Calculated properties

Q: What does r2SCAN+rVV10 give for the CsCl-type YbIn(111)/hexagonal Ti2AlC(0001) interface?
A: The ideal work of separation is 2.95 J/m², the shortest nearest-neighbour distance across the interface is 2.92 Å and the work function difference (YbIn minus Ti2AlC) is -0.530 eV.

Task: estimate the r2SCAN+rVV10 result for the orthorhombic Ba2ZnSb2(110)/hexagonal SrIn2P2(0001) interface.
Answer: ideal work of separation 0.851 J/m², shortest nearest-neighbour distance across the interface 3.06 Å and dipole potential step across the interface -2.14 eV

Q: What does r2SCAN+rVV10 give for the tetragonal MgF2(101)/monoclinic Ca3V2O8(100) interface?
A: The ideal work of separation is 0.80 J/m², the shortest nearest-neighbour distance across the interface is 1.93 Å and the dipole potential step across the interface is -0.16 eV.

Task: estimate the r2SCAN+rVV10 result for the 1T-PtTe2(0001)/hexagonal Hf(0001) interface.
Answer: ideal work of separation 2.18 J/m², shortest nearest-neighbour distance across the interface 2.77 Å and work function difference (PtTe2 minus Hf) -0.0368 eV